{"formula": "La3CuGeSe7", "sg": "No. 173", "case": "La_Ge defect", "xc": "r2SCAN+rVV10 with HSE06 band edges", "(+/−) charge transition level above the VBM [eV]": 0.42, "(+/−) charge transition level below the CBM [eV]": 1.72}
{"formula": "Ni2RhSe2", "sg": "No. 2", "xc": "r²SCAN", "formation enthalpy [eV atom⁻¹]": -0.20}
{"formula": "Zr4AgAu3", "sg": "No. 99", "xc": "r²SCAN", "Fermi-level DOS including spin-orbit effects [per eV per atom]": 0.52}
{"formula": "Ba3Ga4Pb2", "sg": "C2/m", "xc": "SevenNet-l3i5 (machine-learned potential)", "cell volume per atom [A^3/atom]": 32.9}
{"formula": "CaAg2F12", "sg": "P-4m2", "xc": "r2SCAN+rVV10", "electron effective mass in the ab plane [m₀]": 1.6, "m_e* along c [m₀]": 1.1}
{"formula": "IrGa2", "sg": "C2/m", "xc": "r²SCAN", "density of states N(E) averaged over approximately E_F ± 0.2 eV [states/eV per atom]": 0.229}
{"formula": "Hf4GeC3", "sg": "No. 194", "xc": "r²SCAN", "5d orbital population per Hf atom (occupied states)": 2.9, "4s orbital population per Ge atom (occupied states)": 1.4, "occupied Ge 4s band center relative to the Fermi level [eV]": -8.91, "4p orbital population per Ge atom (occupied states)": 2.9, "occupied Ge 4p band center relative to the Fermi level [eV]": -3.08, "2p orbital population per C atom (occupied states)": 3.3}
{"formula": "LaPt2B2C", "sg": "No. 139", "xc": "the Boltzmann equation for a metal (on r2SCAN's electron-phonon coupling, with PBEsol's spin-orbit correction)", "electron MFP at 300 K (r²SCAN, incl. SOC correction if any) [nm]": 4.8, "phonon contribution to the electrical resistivity at 300 K [μΩ cm]": 39.33, "line resistivity at 8 nm linewidth and 300 K (square cross-section, r2SCAN with any spin-orbit coupling correction) [μΩ cm]": 53.2, "r2SCAN Drude scattering time τ of electrons at 300 K, including any SOC correction [fs]": 6.6, "ρ_max/ρ_min over directions (r2SCAN, SOC-corrected where applicable)": 1.36, "r2SCAN electron-phonon resistivity at 300 K in the lowest-resistivity direction, including any SOC correction [μΩ cm]": 35.88}
{"formula": "Cs4CuAuP2", "sg": "No. 12", "xc": "r2SCAN+rVV10", "hull distance [meV atom⁻¹]": 0.0, "cohesive energy per atom [eV atom⁻¹]": 2.78, "theoretical density [g cm⁻³]": 5.43, "ΔE_f with SOC [eV atom⁻¹]": -0.509}
{"formula": "ZrO2", "case": "diffusion of the F_O-V_O complex, monoclinic, +1 charge state", "xc": "r²SCAN", "remark": "this method missed its lab check", "barrier height for (1 0 0) in-plane migration [eV]": 2.48}
{"formula": "Cu2ZnSi0.125Ge0.875S4", "sg": "Pmn21", "case": "random alloy", "xc": "r²SCAN", "mean first-shell distance R for Si–S pairs [angstrom]": 2.16, "mean first-shell distance R for Ge–S pairs [angstrom]": 2.25}
{"formula": "GaRhF6", "sg": "No. 148", "xc": "r²SCAN", "2p orbital population per F atom (occupied states)": 5.5, "fluorine 2p band centre (filled states only, valence band top at zero) [eV]": -4.28}
{"formula": "La2Pd3ZnSn4", "sg": "No. 115", "xc": "r²SCAN", "Zn quadrupolar coupling constant C_Q (absolute value) [MHz]": 7.68, "highest-frequency Zn NQR line [MHz]": 2.30}
{"formula": "AgPSe3F6", "sg": "No. 12", "xc": "r2SCAN+rVV10", "E_exf per unit area [meV/Å²]": 25.9, "energy of exfoliation [meV atom⁻¹]": 56, "monolayer ionization potential [eV]": 7.21, "monolayer electron affinity [eV]": 5.41}
{"formula": "CaMgRh", "sg": "No. 62", "xc": "r²SCAN", "C11 [GPa]": 98.2, "C12 [GPa]": 45.6, "C13 [GPa]": 39.0, "C22 [GPa]": 88.7, "C23 [GPa]": 54.8, "C33 [GPa]": 97.4}
{"formula": "SrPH", "sg": "No. 160", "xc": "HSE06+D3", "formation enthalpy [eV atom⁻¹]": -0.90}